Compound  Symmetry  Method  Wavelength of the reflectance dip [nm]  Reflectivity at the bottom of the spectral dip [%]
tetragonal Ag1 Au3 Sn4 Sr2  P-4m2, tetragonal  r²SCAN  550  42